First-principles data

| Compound | Space group | Functional | Formation energy per atom [eV per atom] |
|---|---|---|---|
| Ca₆SiGeO₂ | Imm2 | PBEsol | -1.59 |